Computed values

Calculations on cubic AmGdRa2O6 (Fm-3m) with r2SCAN yield a ΔE_hull of 0.0 meV/atom, a cohesive energy of 5.73 eV atom⁻¹, a ρ_calc of 9.23 g/cc and a ΔEf with SOC of -3.158 eV atom⁻¹.
With r²SCAN+rVV10, we obtain for Tl4Au6S5 (P31m) a ΔE_hull of 67 meV/atom, a cohesive energy of 3.40 eV atom⁻¹, a ρ_calc of 9.36 g/cc and a ΔEf with SOC of -0.170 eV atom⁻¹.
With r2SCAN, we obtain for K3LiNp2O6 (C2/m) a ΔE_hull of 40 meV/atom, a cohesive energy of 5.13 eV atom⁻¹, a ρ_calc of 5.95 g/cc and a ΔEf with SOC of -2.645 eV atom⁻¹.
With r²SCAN+rVV10, we obtain for triclinic C20H16Cl2O4S2 (P-1) a ΔE_hull of 242 meV/atom, a cohesive energy of 4.98 eV atom⁻¹ and a ρ_calc of 1.68 g/cc.
With r²SCAN+U, we obtain for trigonal UCdCsBr6 (P312) a ΔE_hull of 36 meV/atom and a ρ_calc of 4.15 g/cc.
With r2SCAN, we obtain for monoclinic SnRh2Na2O6 (C2/m) a ΔE_hull of 12 meV/atom, a cohesive energy of 4.51 eV atom⁻¹, a ρ_calc of 5.76 g/cc and a ΔEf with SOC of -1.480 eV atom⁻¹.
Calculations on monoclinic Au2Rb2P2S6 (C2/m) with r²SCAN+rVV10 yield a ΔE_hull of 0.0 meV/atom, a cohesive energy of 3.61 eV atom⁻¹, a ρ_calc of 4.55 g/cc and a ΔEf with SOC of -0.700 eV atom⁻¹.
With r2SCAN, we obtain for monoclinic Bi2Rb4O5 (Cm) a ΔE_hull of 30 meV/atom, a cohesive energy of 3.42 eV atom⁻¹, a ρ_calc of 5.15 g/cc and a ΔEf with SOC of -1.384 eV atom⁻¹.
Calculations on tetragonal GaPH4Cl4 (I41/a) with r²SCAN+rVV10 yield a ΔE_hull of 9 meV/atom, a cohesive energy of 2.90 eV atom⁻¹ and a ρ_calc of 2.07 g/cc.
With r2SCAN, we obtain for monoclinic Mo3Na2Te3O16 (C2) a ΔE_hull of 9 meV/atom, a cohesive energy of 4.72 eV atom⁻¹, a ρ_calc of 4.78 g/cc and a ΔEf with SOC of -1.739 eV atom⁻¹.
With r²SCAN+rVV10, we obtain for triclinic C32H36Br2N4 (P-1) a ΔE_hull of 172 meV/atom, a cohesive energy of 4.83 eV atom⁻¹ and a ρ_calc of 1.61 g/cc.
Calculations on monoclinic EuHPO4 (P21/c) with r2SCAN yield a ΔE_hull of 36 meV/atom, a cohesive energy of 5.29 eV atom⁻¹ and a ρ_calc of 4.87 g/cc.
With r2SCAN, we obtain for tetragonal CrCu2SiS4 (I-42m) a ΔE_hull of 63 meV/atom, a cohesive energy of 4.09 eV atom⁻¹ and a ρ_calc of 3.82 g/cc.
Calculations on monoclinic PSe (C2/m) with r²SCAN+rVV10 yield a ΔE_hull of 61 meV/atom, a cohesive energy of 3.14 eV atom⁻¹ and a ρ_calc of 3.63 g/cc.
Calculations on orthorhombic U3TlO9 (Cmmm) with r²SCAN+U yield a ΔE_hull of 36 meV/atom and a ρ_calc of 7.55 g/cc.
Calculations on monoclinic TlSbP2Se6 (P21) with r²SCAN+rVV10 yield a ΔE_hull of 0.0 meV/atom, a cohesive energy of 3.11 eV atom⁻¹, a ρ_calc of 5.29 g/cc and a ΔEf with SOC of -0.243 eV atom⁻¹.
Calculations on monoclinic AuFr2OH (P21/m) with r²SCAN+rVV10 yield a ΔE_hull of 35 meV/atom, a ρ_calc of 7.31 g/cc and a ΔEf with SOC of -0.905 eV atom⁻¹.
With r2SCAN, we obtain for CaPtGeO6 (P-31c) a ΔE_hull of 99 meV/atom, a cohesive energy of 4.72 eV atom⁻¹, a ρ_calc of 6.00 g/cc and a ΔEf with SOC of -1.543 eV atom⁻¹.
Calculations on orthorhombic Al2Ca3N4 (Pnnm) with r2SCAN yield a ΔE_hull of 33 meV/atom, a cohesive energy of 4.93 eV atom⁻¹ and a ρ_calc of 3.14 g/cc. Measurements on Al2Ca3N4 (monoclinic, second polymorph) find a density of 3.166 g/cm³ (single crystal, calculated from X-ray cell).
With r2SCAN, we obtain for monoclinic Hg2GeF8 (C2/m) a ΔE_hull of 9 meV/atom, a cohesive energy of 3.16 eV atom⁻¹, a ρ_calc of 7.03 g/cc and a ΔEf with SOC of -2.074 eV atom⁻¹.
With r²SCAN+U+rVV10, we obtain for Rb2TlCrBr6 (P21/c) a ΔE_hull of 29 meV/atom, a ρ_calc of 4.51 g/cc and a ΔEf with SOC of -1.368 eV atom⁻¹.
Calculations on monoclinic AlCuTlF6 (C2) with r²SCAN+U yield a ΔE_hull of 35 meV/atom, a ρ_calc of 4.88 g/cc and a ΔEf with SOC of -2.753 eV atom⁻¹.
With r2SCAN, we obtain for orthorhombic Zn4CdSe4S (Imm2) a ΔE_hull of 13 meV/atom, a cohesive energy of 2.85 eV atom⁻¹ and a ρ_calc of 5.17 g/cc.
Calculations on CuCoF4 (Cmmm) with r²SCAN+U yield a ΔE_hull of 19 meV/atom and a ρ_calc of 4.83 g/cc.
Calculations on C6H6NNaO3S (P21/c) with r²SCAN+rVV10 yield a ΔE_hull of 165 meV/atom, a cohesive energy of 4.84 eV atom⁻¹ and a ρ_calc of 1.72 g/cc.
Calculations on layered double perovskite CuCs4Sb2Cl12 with r²SCAN+rVV10 yield a ΔE_hull of 0.0 meV/atom, a cohesive energy of 3.17 eV atom⁻¹, a ρ_calc of 3.72 g/cc and a ΔEf with SOC of -1.662 eV atom⁻¹.
Calculations on CsCaIrCl6 (P312) with r²SCAN+rVV10 yield a ΔE_hull of 65 meV/atom, a cohesive energy of 3.82 eV atom⁻¹, a ρ_calc of 3.33 g/cc and a ΔEf with SOC of -1.779 eV atom⁻¹.
Calculations on monoclinic MnTl3K4O8 (C2/m) with r2SCAN yield a ΔE_hull of 109 meV/atom, a cohesive energy of 3.55 eV atom⁻¹, a ρ_calc of 6.59 g/cc and a ΔEf with SOC of -1.309 eV atom⁻¹.
With r²SCAN+rVV10, we obtain for HgAuI3 (P-1) a ΔE_hull of 47 meV/atom, a cohesive energy of 1.95 eV atom⁻¹, a ρ_calc of 7.03 g/cc and a ΔEf with SOC of -0.145 eV atom⁻¹.
Calculations on hexagonal NpRb2Si3O9 (P63/m) with r²SCAN+U yield a ΔE_hull of 0.0 meV/atom and a ρ_calc of 4.44 g/cc.
Calculations on orthorhombic Ni2SeO3F2 (Pnma) with r²SCAN+U yield a ΔE_hull of 0.0 meV/atom and a ρ_calc of 5.03 g/cc.
With r²SCAN+rVV10, we obtain for rhombohedral EuCa3I8 (R-3m) a ΔE_hull of 7 meV/atom, a cohesive energy of 3.57 eV atom⁻¹, a ρ_calc of 4.31 g/cc and a ΔEf with SOC of -1.824 eV atom⁻¹.